First-principles data

ordered ZnS0.5Te0.5 [#160] / PBEsol / unit cell volume (hexagonal axes, 12 atoms): 281.6 Å³
calcia / r2SCAN / unit cell volume (8 atoms): 111.1 Å³
Fe2TiO4 [Imma] / RPBE / unit cell volume (28 atoms): 313.3 Å³
WMoSeTe3 [#156] / rev-vdW-DF2 / unit cell volume: 144.7 Å³ / number of formula units Z: 1 / volume per atom: 24.11 Å³